Simulation summary

crystal  space group  theory  unit cell volume [Å³]  number of formula units Z
Sc3MgIn4  I4/mmm  DFT-r2SCAN  353.9  2